DFT results

With r2SCAN+U, we obtain for CsNiScF6 in Imma a formation enthalpy of -3.39 eV per atom.
Calculations on Ti₄AlSn in P6̄m2, No. 187 with DFT-LDA yield a formation enthalpy of -0.37 eV per atom.
Calculations on Sc₈P₃NSe₄ in R3̄m, No. 166 with r²SCAN yield a formation enthalpy of -1.81 eV per atom.
With r2SCAN+rVV10, we obtain for C8H17N3O5 in P21 a formation enthalpy of -0.50 eV per atom.